Computed values

compound & symmetry & case & measured & theory & formation energy [eV per atom] \\
\hline
Zn4TeSSe2 & No. 17 & superlattice with a 2 + 2 repeat & - & PET-OMat-S (machine-learned potential) & -0.65 \\
TiMnRuSb & F$\bar{4}$3m, cubic & - & - & r2SCAN & -0.33 \\
TiAuB & Cmcm, orthorhombic & - & - & PBEsol & -0.74 \\
Co$_3$RhIr$_2$ & P2$_1$/m, monoclinic & - & - & r2SCAN & 0.04 \\
PtTi & Pnma, orthorhombic & - & - & PBEsol & -0.93 \\
rock-salt barium oxide & Fm$\bar{3}$m, cubic & - & formation enthalpy -133.4 kcal/mol & r2SCAN & -2.77 \\
GdSbSiO$_6$ & P312, trigonal & - & - & r2SCAN & -2.67 \\
Cu$_3$AgCd$_2$Si$_2$S$_4$Te$_4$ & C2, monoclinic & - & - & PBEsol & -0.28 \\